Calculated properties

Q: What does DFT-r2SCAN give for SrCa2S3 in Immm (absolute temperature 300 K)?
A: The κ_L,a is 10 W/mK, the lattice thermal conductivity along the b axis is 10 W/mK and the lattice thermal conductivity along the c axis is 7.8 W/mK.

Task: estimate the DFT-r2SCAN result for apatite-type Sr5(PO4)3Cl (absolute temperature 300 K).
Answer: κ_L,a 1.2 W/mK and lattice thermal conductivity along the b axis 1.2 W/mK

Q: What does DFT-r2SCAN give for Ho2CuGe4O12 in P-1 (absolute temperature 300 K)?
A: The κ_L,a is 3.9 W/mK, the lattice thermal conductivity along the b axis is 4.0 W/mK and the lattice thermal conductivity along the c axis is 3.8 W/mK.

Q: What does DFT-r2SCAN give for Li4GeO4 in Cmcm (absolute temperature 300 K)?
A: The κ_L,a is 9.9 W/mK, the lattice thermal conductivity along the b axis is 8.9 W/mK and the lattice thermal conductivity along the c axis is 12 W/mK.

Q: What does r²SCAN+U give for Sr3CoInO6 in R-3c (absolute temperature 300 K)?
A: The κ_lat is 7.0 W/mK, the isotopically pure κ_ph is 7.0 W/mK, the lattice thermal conductivity κ_L for 100 nm grains is 4.6 W/mK, the thermal diffusivity α (lattice only) is 2.8 mm²/s, the C_V/V is 2.54 MJ/(m³ K) and the heat-capacity-weighted anharmonic linewidth (% of frequency) is 1.6.

Q: What does DFT-r2SCAN give for SrBOF3 in P2_1/c (absolute temperature 300 K)?
A: The κ_lat is 2.1 W/mK, the isotopically pure κ_ph is 2.2 W/mK, the lattice thermal conductivity κ_L for 100 nm grains is 2.0 W/mK, the thermal diffusivity α (lattice only) is 0.83 mm²/s, the C_V/V is 2.54 MJ/(m³ K) and the heat-capacity-weighted anharmonic linewidth (% of frequency) is 3.5.

Q: What does r²SCAN+U give for CoSc2TiO6 in R3 (absolute temperature 600 K)?
A: The κ_L,a is 4.2 W/mK, the lattice thermal conductivity along the b axis is 4.2 W/mK and the lattice thermal conductivity along the c axis is 4.0 W/mK.

Task: estimate the DFT-r2SCAN result for PtSiS in Pca2_1 (absolute temperature 600 K).
Answer: κ_L,a 17 W/mK, lattice thermal conductivity along the b axis 12 W/mK and lattice thermal conductivity along the c axis 18 W/mK

Task: estimate the DFT-r2SCAN result for Ba3Pt2ZrO9 in P6_3/mmc (absolute temperature 600 K).
Answer: κ_L,a 1.8 W/mK, lattice thermal conductivity along the b axis 1.8 W/mK and lattice thermal conductivity along the c axis 2.0 W/mK

Task: estimate the DFT-r2SCAN result for Ca4TaN4 in P-1 (absolute temperature 600 K).
Answer: κ_L,a 2.7 W/mK, lattice thermal conductivity along the b axis 2.6 W/mK and lattice thermal conductivity along the c axis 2.4 W/mK

Q: What does DFT-r2SCAN give for stetindite (CeSiO4) (absolute temperature 300 K)?
A: The κ_L,a is 10 W/mK, the lattice thermal conductivity along the b axis is 10 W/mK and the lattice thermal conductivity along the c axis is 13 W/mK.

Task: estimate the r²SCAN+rVV10 result for BiSeI in Pnma (at 300 K).
Answer: κ_L,a 0.38 W/mK, lattice thermal conductivity along the b axis 2.1 W/mK and lattice thermal conductivity along the c axis 0.48 W/mK

Task: estimate the r²SCAN+rVV10 result for Zn2Sn2Sb3As in C2 (at 300 K).
Answer: κ_lat 11 W/mK, isotopically pure κ_ph 11 W/mK, lattice thermal conductivity κ_L for 100 nm grains 4.5 W/mK, thermal diffusivity α (lattice only) 8.1 mm²/s, C_V/V 1.35 MJ/(m³ K) and heat-capacity-weighted anharmonic linewidth (% of frequency) 1.1

Task: estimate the DFT-r2SCAN result for Cu2PdO4 in P-1 (absolute temperature 600 K).
Answer: κ_lat 6.9 W/mK, isotopically pure κ_ph 6.9 W/mK, lattice thermal conductivity κ_L for 100 nm grains 5.1 W/mK, thermal diffusivity α (lattice only) 1.9 mm²/s, C_V/V 3.69 MJ/(m³ K) and heat-capacity-weighted anharmonic linewidth (% of frequency) 3.0

Q: What does r²SCAN+U give for MgNiCoF6 in P-31c (absolute temperature 300 K)?
A: The κ_lat is 8.2 W/mK, the isotopically pure κ_ph is 8.3 W/mK, the lattice thermal conductivity κ_L for 100 nm grains is 5.8 W/mK, the thermal diffusivity α (lattice only) is 2.6 mm²/s, the C_V/V is 3.14 MJ/(m³ K) and the heat-capacity-weighted anharmonic linewidth (% of frequency) is 1.5.

Q: What does DFT-r2SCAN give for In2CrTeO8 in Cmmm (at 300 K)?
A: The κ_lat is 19 W/mK, the isotopically pure κ_ph is 19 W/mK, the lattice thermal conductivity κ_L for 100 nm grains is 11 W/mK, the thermal diffusivity α (lattice only) is 7.1 mm²/s, the C_V/V is 2.63 MJ/(m³ K) and the heat-capacity-weighted anharmonic linewidth (% of frequency) is 1.3.